Computed values

CsNb2O5F (No. 9)
functional: r2SCAN
unit cell volume (Z = 4): 591.5 Å³
volume per atom: 16.43 Å³

CdGa5 (No. 187)
functional: PBEsol
cell volume: 110.7 Å³
number of atoms in the cell: 6

Ti2NbCN2 (No. 38)
functional: PBEsol
unit cell volume (Z = 4): 238.0 Å³
volume per atom: 9.916 Å³

Sr3BeN2O (No. 123)
functional: HSE06
unit cell volume: 119.7 Å³
number of formula units Z: 1
volume per atom: 17.11 Å³

Ca8Ga2As2Se7 (No. 164)
functional: r2SCAN+rVV10
unit cell volume (Z = 1): 473.1 Å³
volume per atom: 24.90 Å³

Ca3Pt2Ge4 (C2/m)
functional: r2SCAN
volume of the unit cell (Z = 2): 380.2 Å³

ZnPb2SnTe4 (P2/m)
functional: HSE06
volume of the unit cell (8 atoms): 248.4 Å³

HfAuAl (No. 216)
functional: PBEsol
volume of the unit cell (Z = 4): 241.4 Å³

normal spinel Mg2SnO4 (Fd-3m)
functional: r2SCAN
cell volume: 630.0 Å³
number of formula units Z: 8
volume per atom: 11.25 Å³

SrInRuO5 (P21/c)
functional: r2SCAN
unit cell volume: 410.2 Å³
number of formula units Z: 4

NaHoPd6O8 (No. 200)
functional: r2SCAN
unit-cell volume (16 atoms): 189.9 Å³

W3Ru (No. 10)
functional: revTPSS
unit cell volume: 61.30 Å³
number of formula units Z: 1

six-layer hexagonal BaRuO3
functional: r2SCAN
cell volume V (30 atoms): 396.9 Å³

PdTeI (P42/mmc)
functional: r2SCAN+rVV10
volume of the conventional unit cell (12 atoms): 351.8 Å³

Pb2ZnTcO6 (No. 87)
functional: r2SCAN
unit cell volume (20 atoms): 249.6 Å³

Zn5Se4Te (No. 119)
functional: MACE-MPA-0 (machine-learned potential)
cell volume: 498.3 Å³
number of atoms in the cell: 20
volume per atom: 24.91 Å³

Cd7S2Se2Te3 (No. 160)
functional: Stillinger-Weber (force field)
unit cell volume (hexagonal axes): 1233 Å³
number of atoms in the cell: 42
volume per atom: 29.36 Å³

Sb4Se4ICl3 (No. 8)
functional: HSE06+D3(BJ)
unit cell volume: 674.6 Å³
number of formula units Z: 2
volume per atom: 28.11 Å³

ZnPb4S5 (R-3m)
functional: r2SCAN
unit-cell volume (hexagonal axes, Z = 3): 730.4 Å³

Au2ZnSn2 (No. 11)
functional: r2SCAN
conventional cell volume (Z = 2): 210.4 Å³

TcIr3 (No. 221)
functional: r2SCAN
unit-cell volume (Z = 1): 56.56 Å³

NaHgBiS4 (No. 82)
functional: LDA
unit-cell volume (Z = 2): 382.7 Å³
volume per atom: 27.33 Å³

TaNb2Ti2N5 (No. 156)
functional: BEEF-vdW
volume of the conventional unit cell (Z = 1): 105.6 Å³

Sr3CoPtO6 (No. 9)
functional: PBE+U
unit cell volume (Z = 4): 615.6 Å³